First-principles data

- IrAl2 (P6422): PBE net magnetization 0.00 μB/atom
- NaLiSb2O6 (C2/m): HSE06 net magnetization 0.00 μB/atom
- trigonal PdNa2Te (P-3m1): r²SCAN+rVV10 net magnetization 0.00 μB/atom
- monoclinic RbGeBrCl2 (P21/m): r²SCAN+rVV10 net magnetization 0.00 μB/atom